Calculated properties

1. Nb5Ga13 in Cmmm, electrons as charge carriers: HSE06 with spin–orbit coupling Seebeck coefficient α for a doping density of 1e+18/cm³ at 300 K 9 μV/K, Seebeck coefficient α for a doping density of 1e+19/cm³ at 300 K 9 μV/K, Seebeck coefficient α for a doping density of 1e+20/cm³ at 300 K 9 μV/K
2. Mg4Pt5Zn in P4/mmm: r2SCAN L* 82, CIELAB a* (+ red, − green) 2, b* value 3, C* value in CIELAB color space 4
3. Li6AsS5At in P1: r2SCAN electron effective mass m* along a direction tilted 22° from the reciprocal axis a* 0.35 m₀, conduction-band effective mass normal to that direction 0.37 m₀
4. Y3Mg3Pt2Cu in P-62m: r2SCAN average volume per atom 21.2 Å³/atom